According to HSE, a neutral oxygen monovacancy (V_O) (site 1 of 4) in copper zinc oxide Cu2ZnO4 in R3m, No. 160 (28-site supercell) has a N(E) within ~0.4 eV of EF of 0.250 states/eV per atom.
According to r²SCAN+rVV10, ZnRh2Te4 in Fd-3m has a single-axis rms displacement u_rms (Zn, 0 K) of 0.048 Å, a single-axis rms displacement u_rms (Rh, 0 K) of 0.034 Å and a single-axis rms displacement u_rms (Te, 0 K) of 0.034 Å.